Calculated properties

ZrV(BO3)2 (R-3, no. 148), temperature: 300 by r2SCAN (remark: without scattering by spins) → lattice thermal conductivity in its best direction at 300 K by the Boltzmann equation in r2SCAN 12.15 W/(m K), mean lattice thermal conductivity with one isotope of each element at 300 K by the Boltzmann equation in r2SCAN 11.59 W/(m K), lattice thermal conductivity along a at 300 K by the Boltzmann equation in r2SCAN 12.15 W/(m K), lattice thermal conductivity along b at 300 K by the Boltzmann equation in r2SCAN 12.15 W/(m K), lattice thermal conductivity along c at 300 K by the Boltzmann equation in r2SCAN 9.71 W/(m K)
CaPbTe2 (R-3m), temperature: 300 by r2SCAN → lattice thermal conductivity in its best direction at 300 K by the Boltzmann equation in r2SCAN 1.41 W/(m K), mean lattice thermal conductivity with one isotope of each element at 300 K by the Boltzmann equation in r2SCAN 1.39 W/(m K), share of the heat-carrying phonons' scattering that is by four-phonon collisions at 300 K by the Boltzmann equation in r2SCAN 15.5 %, free path beyond which half of the heat is carried at 300 K by the Boltzmann equation in r2SCAN 15.5 nm, lattice thermal conductivity along a at 300 K by the Boltzmann equation in r2SCAN 1.37 W/(m K), lattice thermal conductivity along b at 300 K by the Boltzmann equation in r2SCAN 1.37 W/(m K)
CaBi2O6 (P-31m, no. 162) by r2SCAN → lattice thermal conductivity in its best direction at 300 K by the Boltzmann equation in r2SCAN 8.21 W/(m K)
β-carborundum, temperature: 300, grain: 20 by r2SCAN+rVV10 → lattice thermal conductivity in its best direction at 300 K by the Boltzmann equation in r2SCAN 501.17 W/(m K), mean lattice thermal conductivity with one isotope of each element at 300 K by the Boltzmann equation in r2SCAN 585.14 W/(m K), share of the heat-carrying phonons' scattering that is by four-phonon collisions at 300 K by the Boltzmann equation in r2SCAN 1.4 %, free path beyond which half of the heat is carried at 300 K by the Boltzmann equation in r2SCAN 517.4 nm, lattice thermal conductivity along a at 300 K by the Boltzmann equation in r2SCAN 501.17 W/(m K), lattice thermal conductivity along b at 300 K by the Boltzmann equation in r2SCAN 501.17 W/(m K); vs lab value: thermal conductivity 4.9 W/(cm K) (β)
BeZn2GeP2Se2 (P-4m2, no. 115), temperature: 300 by r2SCAN → lattice thermal conductivity in its best direction at 300 K by the Boltzmann equation in r2SCAN 32.03 W/(m K), mean lattice thermal conductivity with one isotope of each element at 300 K by the Boltzmann equation in r2SCAN 30.63 W/(m K), share of the heat-carrying phonons' scattering that is by four-phonon collisions at 300 K by the Boltzmann equation in r2SCAN 8.3 %, free path beyond which half of the heat is carried at 300 K by the Boltzmann equation in r2SCAN 237.5 nm, lattice thermal conductivity along a at 300 K by the Boltzmann equation in r2SCAN 32.03 W/(m K), lattice thermal conductivity along b at 300 K by the Boltzmann equation in r2SCAN 32.03 W/(m K)
ZnSb2O4 (P42/mbc), temperature: 300 by r2SCAN → lattice thermal conductivity in its best direction at 300 K by the Boltzmann equation in r2SCAN 2.67 W/(m K), mean lattice thermal conductivity with one isotope of each element at 300 K by the Boltzmann equation in r2SCAN 1.92 W/(m K), share of the heat-carrying phonons' scattering that is by four-phonon collisions at 300 K by the Boltzmann equation in r2SCAN 27.4 %, free path beyond which half of the heat is carried at 300 K by the Boltzmann equation in r2SCAN 5.3 nm, lattice thermal conductivity along a at 300 K by the Boltzmann equation in r2SCAN 1.51 W/(m K), lattice thermal conductivity along b at 300 K by the Boltzmann equation in r2SCAN 1.51 W/(m K)
AlN (F-43m), temperature: 300 by r2SCAN → lattice thermal conductivity in its best direction at 300 K by the Boltzmann equation in r2SCAN 312.84 W/(m K), mean lattice thermal conductivity with one isotope of each element at 300 K by the Boltzmann equation in r2SCAN 313.17 W/(m K), share of the heat-carrying phonons' scattering that is by four-phonon collisions at 300 K by the Boltzmann equation in r2SCAN 2.0 %, free path beyond which half of the heat is carried at 300 K by the Boltzmann equation in r2SCAN 170.1 nm, lattice thermal conductivity along a at 300 K by the Boltzmann equation in r2SCAN 312.84 W/(m K), lattice thermal conductivity along b at 300 K by the Boltzmann equation in r2SCAN 312.84 W/(m K); vs lab value: AlN (wurtzite, P63mc): thermal conductivity 2.5 W/(cm K) (single crystal, 300 K)